Simulation summary

crystal, symmetry, system, method, result
trigonal Sr2BaS3, P-3m1, conduction-band electrons, r2SCAN + SOC, Seebeck coefficient at 600 K (doping 1e+18 per cm³) -592 μV/K; Seebeck coefficient at 600 K (doping 1e+19 per cm³) -395 μV/K; Seebeck coefficient at 600 K (doping 1e+20 per cm³) -205 μV/K; Seebeck coefficient at 600 K (doping 1e+21 per cm³) -61 μV/K
AlB5P5As, Pm, -1% uniaxial strain along [010], r2SCAN+SOC, "density of states within about 0.4 eV of the Fermi level 0.059 states/eV per atom; energy relative to the unstrained cell 1.266 meV/atom; uniaxial stress, positive in tension -2.866 GPa"